Calculated properties

half-Heusler YNiBi (space group F-43m, no. 216)
functional: DFT-r2SCAN
cell volume: 268.3 Å³
number of formula units Z: 4

Zn9In(CN2)10 (space group P1, no. 1)
functional: DFT-r2SCAN
unit cell volume: 1067 Å³
number of formula units Z: 2
volume per atom: 13.34 Å³

Ag3CuS2 (space group I41/amd, no. 141)
functional: DFT-HSE06
unit-cell volume: 925.0 Å³
number of atoms in the cell: 48
volume per atom: 19.27 Å³

K2SnGeBr6 (space group Pm, no. 6)
functional: DFT-PBEsol
cell volume V (10 atoms): 338.7 Å³
volume per atom: 33.87 Å³

Y2InGaS6 (space group P-6m2, no. 187)
functional: MACE-MPA-0 (machine-learned potential)
unit-cell volume: 240.8 Å³
number of atoms in the cell: 10

Cs4ZnAs2 (space group R-3m)
functional: r2SCANh
unit cell volume (hexagonal axes, Z = 3): 963.9 Å³
volume per atom: 45.90 Å³

Cu5O4F (space group P-1, no. 2)
functional: DFT-r2SCAN
conventional cell volume (Z = 2): 219.8 Å³

HfTi2N3Cl3 (space group Aea2, no. 41)
functional: r2SCAN+rVV10
unit cell volume (Z = 16): 2678 Å³
volume per atom: 18.60 Å³

LiEuF3 (space group Pm-3m, no. 221)
functional: DFT-r2SCAN
cell volume (Z = 1): 55.70 Å³

Hg2BrF3 (space group Cm, no. 8)
functional: HSE06+D3
unit-cell volume: 225.6 Å³
number of atoms in the cell: 12

InSbTe3 (space group R3m, no. 160)
functional: HSEsol
unit-cell volume (hexagonal axes, Z = 3): 468.6 Å³

Na3P (space group Immm, no. 71)
functional: revPBE+D3
unit cell volume: 167.2 Å³
number of atoms in the cell: 8

HfTi2N4 (space group Cmcm, no. 63)
functional: DFT-r2SCAN
unit-cell volume: 287.8 Å³
number of atoms in the cell: 28

Ta2HfSi6 (space group C222)
functional: DFT-PBEsol
cell volume V (18 atoms): 265.5 Å³

Ca6SnSe2S6 (space group Fm-3m, no. 225)
functional: PET-OMat-S (machine-learned potential)
unit cell volume (60 atoms): 1540 Å³

YBeO2F (space group Pnma, no. 62)
functional: DFT-r2SCAN
unit cell volume: 239.2 Å³
number of formula units Z: 4

WMoN2 (space group P3m1, no. 156)
functional: PET-MAD-S 1.6 (machine-learned potential)
unit-cell volume: 142.1 Å³
number of formula units Z: 3

TiNb2 (space group Cmcm, no. 63)
functional: DFT-r2SCAN
unit-cell volume (Z = 4): 211.4 Å³

monoclinic Pr2Ti2O7
functional: DFT-HSE06
unit cell volume (44 atoms): 550.0 Å³
volume per atom: 12.50 Å³

AgLaTe2 (space group R-3m)
functional: rev-vdW-DF2
volume of the unit cell (hexagonal axes): 370.3 Å³
number of atoms in the cell: 12
volume per atom: 30.86 Å³

Ni2Co4Pd (space group R3m, no. 160)
functional: MACE-MPA-0 (machine-learned potential)
unit cell volume (hexagonal axes, 21 atoms): 245.7 Å³
volume per atom: 11.70 Å³

KNa4I5 (space group R-3m)
functional: rMS-RPBEl
volume of the conventional unit cell (hexagonal axes): 1189 Å³
number of formula units Z: 3

CoNi3 (space group R-3m, no. 166)
functional: r2SCAN+rVV10
cell volume (hexagonal axes): 125.2 Å³
number of atoms in the cell: 12

CuCo (space group P-3m1, no. 164)
functional: PET-OMat-S (machine-learned potential)
unit cell volume (4 atoms): 45.29 Å³

CaCoF4 (space group I4/mcm)
functional: r2SCAN+U
unit-cell volume: 296.2 Å³
number of formula units Z: 4

MoCoP2 (space group P-3m1, no. 164)
functional: DFT-PBE
volume of the conventional unit cell: 52.93 Å³
number of formula units Z: 1
volume per atom: 13.23 Å³

Au3NO3Se (space group R3c, no. 161)
functional: DFT-PBEsol
unit cell volume (hexagonal axes, Z = 6): 743.8 Å³
volume per atom: 15.50 Å³

Y3Cu3O8 (space group P21, no. 4)
functional: DFT-r2SCAN
cell volume V (Z = 2): 374.1 Å³

SrNi2Ga3 (space group P6/mmm, no. 191)
functional: DFT-r2SCAN
unit cell volume: 100.5 Å³
number of formula units Z: 1

MnP-type WP (space group Pnma, no. 62)
functional: DFT-PBE
cell volume (8 atoms): 117.7 Å³

KLiO (space group P213)
functional: r2SCAN+rVV10
unit-cell volume (Z = 4): 160.7 Å³
volume per atom: 13.39 Å³

Sr4MgTe5 (space group I4, no. 79)
functional: DFT-r2SCAN
cell volume (20 atoms): 715.4 Å³